monoclinic La6As5S (space group C2/m) / r2SCAN+rVV10 / energy above the convex hull: 0.0 meV per atom / cohesive energy: 5.61 eV atom⁻¹ / DOS at the Fermi level: 0.21 per eV per atom / bare linear specific-heat coefficient γb: 5.9 mJ/(mol K²) / mass per unit volume: 5.97 g/cm^3
monoclinic RhCuTeO6 (space group C2/c) / r2SCAN+U / energy above the convex hull: 79 meV per atom / DOS at the Fermi level: 0.33 per eV per atom / bare linear specific-heat coefficient γb: 7.02 mJ/(mol K²) / mass per unit volume: 6.47 g/cm^3 / formation energy per atom including spin-orbit coupling: -0.950 eV atom⁻¹